DFT results

## monoclinic Zn2HgCdS3Se (No. 8)
r2SCAN results
unit-cell volume (16 atoms): 372.7 Å³

## tetragonal Zn3MgO4 (No. 115)
rigid-ion Morse (force field) results
volume of the unit cell: 94.15 Å³
number of formula units Z: 1

## trigonal Co2Fe (No. 164)
PBE results
cell volume: 33.91 Å³
number of formula units Z: 1
volume per atom: 11.30 Å³

## tetragonal NiPt4V5 (No. 123)
PET-OMat-S (machine-learned potential) results
cell volume (10 atoms): 138.6 Å³

## tetragonal AuInO (No. 123)
LDA results
unit cell volume (3 atoms): 50.10 Å³
volume per atom: 16.70 Å³

## orthorhombic Sn3CdCs2Se8 (No. 19)
vdW-DF2 results
cell volume (56 atoms): 2122 Å³

## trigonal ZnAuLaP2 (No. 156)
r2SCAN results
unit cell volume (Z = 1): 104.2 Å³
volume per atom: 20.84 Å³

## Zn8S3SeTe4 (P3m1)
Stillinger-Weber (force field) results
unit cell volume (16 atoms): 393.6 Å³
volume per atom: 24.60 Å³

## rhombohedral WSSe (No. 160)
PBE+D3(BJ) results
unit cell volume (hexagonal axes, Z = 3): 166.6 Å³
volume per atom: 18.51 Å³

## cubic IrOsFe2 (No. 225)
r2SCAN results
conventional cell volume (Z = 4): 211.7 Å³

## 1T-SnS2
optB88-vdW results
conventional cell volume (3 atoms): 70.49 Å³

## AlTe (R3m)
r²SCAN+D4 results
unit cell volume (hexagonal axes, 12 atoms): 379.0 Å³

## rhombohedral GaAl2P3 (No. 146)
OFR2 results
cell volume V (hexagonal axes): 729.0 Å³
number of formula units Z: 6
volume per atom: 20.25 Å³

## cubic ordered Hf0.5Ti0.5O2 (No. 216)
PBE results
volume of the unit cell: 658.5 Å³
number of atoms in the cell: 24

## monoclinic Au5Rh3Ba16 (No. 8)
r2SCAN results
cell volume V (Z = 2): 2251 Å³

## NaCl-type SnSe
PBE results
volume of the conventional unit cell (Z = 4): 222.3 Å³